DFT results

Formula	Space group	Case	Theory	Remark	Result
ordered Sb2S0.5Te2.5	Cm, monoclinic	2D sheet, thickness of 2 layers	r2SCAN+D3(BJ)	doubtful	E_vac − E_VBM 4.62 eV
Ti2Ru5GeB2	P4/mbm, tetragonal	-	r²SCAN	-	Re(ε) at 633 nm 17; ε_2 at 633 nm 29
Cs2NbI5Br	I4mm	-	r2SCAN+rVV10	-	mean local plus induced spin moment per Nb atom 1 μ_B
Y3Rh2AgIn3	P-62m, hexagonal	-	r²SCAN	-	median phonon energy weighted by contribution to the resistivity at 77 K 10 meV
NiAs-type AlAs	P6_3/mmc, hexagonal	-	BEEF-vdW	-	lowest zone-center optical phonon frequency (negative if imaginary) 151.6 cm⁻¹
IrF4	Fdd2	(010) surface, ending in half a plane of F over half a plane of F and Ir, from the bulk band edges	HSE	-	E_vac − E_VBM 9.28 eV
HfSiO4	I4_1/amd, tetragonal	vacancy-N pair (Vac_O–N_O)	HSE	some electrons of v_O(-3) may be the host's own	E_bind for E_F at the CBM (energy released on pairing) -1.01 eV
Fe3Co	Pmma, orthorhombic	-	r²SCAN	-	hyperbolic bandwidth 0.00 eV; average interband contribution to Im(ε) in the 800–2500 nm range 26
ordered CdTe0.2S0.8	I-4m2, tetragonal	In incorporated on the Cd sublattice, 4e position (0, 0, 0.19), grown under conditions most conducive to this defect	r2SCAN+rVV10 with HSE06 band edges	-	E_f(q = +1, E_F = E_VBM) -0.95 eV; E_f(q = 0, E_F = E_VBM) 0.41 eV
substitutional Mg on the Al or Ga site at the AlAs/GaAs(001) heterointerface	-	1.56·10¹⁴ at./cm²	r²SCAN	-	energy at the Ga site in bulk GaAs relative to the main interface site -0.03 eV; relative energy when substituting for Ga in the 8th GaAs atomic layer (main interface site = 0) -0.02 eV; relative energy for Ga-site substitution in the fourth GaAs atomic layer (main interface site = 0) 0.02 eV; energy at the Ga site in the second atomic layer of GaAs relative to the main interface site 0.01 eV; total energy with the impurity replacing Al in the first atomic layer of AlAs minus that with it at the main interface site 0.00 eV; energy at the Al site in bulk AlAs relative to the main interface site 0.08 eV
La2AlSe5	P4/mmm, tetragonal	-	r2SCAN+rVV10	-	net magnetization 0.00 μ_B/atom
Ca6ZrO8	Fm-3m, cubic	-	HSE	-	theoretical minimum direct band gap 5.773 eV
Cu2Ga2Se3S	C2, monoclinic	Si incorporated on the Ga sublattice	DD-RSH-CAM	-	transition level ε(0/1+) measured from the VBM 2.06 eV; transition level ε(0/1+) measured down from the CBM 0.01 eV
LaSnO	P4/nmm, tetragonal	-	r²SCAN	-	E_f -2.37 eV per atom
Sc4Pd3Zn	P4/mmm	(001) surface, ending in Sc over Pd, Sc, Pd, Sc and Zn	r²SCAN	-	work function Φ 3.56 eV
ErPdZn	P-62m, hexagonal	-	r²SCAN	-	EFG tensor eigenvalue V_zz for Zn 1.05 ×10²¹ V/m²; electric field gradient asymmetry η at the zinc nucleus 0.95; modulus of the zinc nuclear quadrupole coupling e²Qq/h 3.08 MHz; highest pure quadrupole resonance frequency of zinc 0.822 MHz